Cd3S2Te in I-4m2
functional: r2SCAN+D4
unit cell volume (12 atoms): 336.7 Å³

SmNbO4 (samarium orthoniobate) in C2/c
functional: r²SCAN
unit cell volume: 310.6 Å³
number of atoms in the cell: 24

Zr5MoSi4 in P4/m
functional: vdW-DF3-opt1
unit cell volume: 176.4 Å³
number of atoms in the cell: 10
volume per atom: 17.64 Å³

Sc2(CN2)3 (scandium carbodiimide) in R-3c
functional: r2SCAN+rVV10
unit cell volume (hexagonal axes): 879.1 Å³
number of formula units Z: 6

Hf4ZrTiS2Se10 in P1
functional: rev-vdW-DF2
unit cell volume: 431.3 Å³
number of formula units Z: 1

Ba3SiO in P63/m
functional: r²SCAN
unit cell volume: 308.8 Å³
number of formula units Z: 2

NaAuP2 in Cm
functional: MACE-MPA-0 (machine-learned potential)
unit cell volume (Z = 2): 188.6 Å³

alpha-lithium metagallate in R-3m
functional: PBE
unit cell volume (hexagonal axes, Z = 3): 111.6 Å³